{"compound": "K3CuC4N4", "space_group": "R3c, no. 161", "method": "PBEsol", "volume [Å³/atom]": 19.0}